Computed values

Fr3 O8 S2 (C2/m) was studied in r2SCAN meta-GGA, where its hull distance equals 51 meV/atom, its calculated density equals 5.24 g/cm3 and its ΔHf (incl. SOC) equals -1.773 eV atom⁻¹.
Within r2SCAN meta-GGA, MnFeAlB2 (Amm2) (remark: metallic, and in good metals electrons carry most of the heat) is found to have a B/G of 1.30, a speed of sound (longitudinal) of 8.25 km/s, a shear-wave speed cs of 5.08 km/s, an average sound velocity of 5.60 km/s, a θD of 797 K and a minimum lattice thermal conductivity of 2.3 W/mK.